DFT results

monoclinic In2Te5 in C2/m was studied in r2SCAN+rVV10, where its elastic constant (C11) equals 27.4 GPa, its elastic constant (C12) equals 10.4 GPa, its elastic constant (C13) equals 10.9 GPa, its elastic constant (C22) equals 61.2 GPa, its elastic constant (C23) equals 15.7 GPa and its elastic constant (C33) equals 32.2 GPa.
tetragonal CaCu9Sn4 in I4/mcm was studied in r²SCAN, where its elastic constant (C11) equals 159 GPa, its elastic constant (C12) equals 101 GPa, its elastic constant (C13) equals 59.3 GPa, its elastic constant (C33) equals 191 GPa, its elastic constant (C44) equals 49.2 GPa and its elastic constant (C66) equals 58.8 GPa.
Within r²SCAN, tetragonal La2MgGeN in P4/mmm is found to have an elastic constant (C11) of 162 GPa, an elastic constant (C12) of 38.7 GPa, an elastic constant (C13) of 47.7 GPa, an elastic constant (C33) of 122 GPa, an elastic constant (C44) of 59.6 GPa and an elastic constant (C66) of 31.1 GPa.
Within r²SCAN, CaPd4Ga6 in P-6m2 is found to have an elastic constant (C11) of 143 GPa, an elastic constant (C12) of 94.4 GPa, an elastic constant (C13) of 94.0 GPa, an elastic constant (C33) of 150 GPa and an elastic constant (C44) of 31.8 GPa.
orthorhombic CaMg7Cu5 in Imm2 was studied in r²SCAN, where its elastic constant (C11) equals 115 GPa, its elastic constant (C12) equals 40.4 GPa, its elastic constant (C13) equals 28.4 GPa, its elastic constant (C22) equals 127 GPa, its elastic constant (C23) equals 20.2 GPa and its elastic constant (C33) equals 130 GPa.
Within r²SCAN, rhombohedral Zr3Cu2Zn7 in R-3m is found to have an elastic constant (C11) of 192 GPa, an elastic constant (C12) of 80.9 GPa, an elastic constant (C13) of 88.9 GPa, an elastic constant (C33) of 198 GPa, an elastic constant (C44) of 67.7 GPa and an elastic constant (C14) of 0.6 GPa.
triclinic C10H9Mo2N3O8 in P-1 was studied in r2SCAN+rVV10, where its elastic constant (C11) equals 81.5 GPa, its elastic constant (C12) equals 11.3 GPa, its elastic constant (C13) equals 15.8 GPa, its elastic constant (C22) equals 21.3 GPa, its elastic constant (C23) equals 18.6 GPa and its elastic constant (C33) equals 47.4 GPa.
Within r²SCAN, tetragonal Sr2Pd4InSi3 in P-4m2 is found to have an elastic constant (C11) of 146 GPa, an elastic constant (C12) of 57.8 GPa, an elastic constant (C13) of 88.3 GPa, an elastic constant (C33) of 132 GPa, an elastic constant (C44) of 41.6 GPa and an elastic constant (C66) of 28.2 GPa.